Calculated properties

Compound & Symmetry & Method & Cell volume (hexagonal axes, Z = 3) [Å³] & Volume per atom [Å³] \\
\hline
NaBiSe$_2$ & R$\bar{3}$m & hybrid DFT (HSE06) & 323.3 & 26.94 \\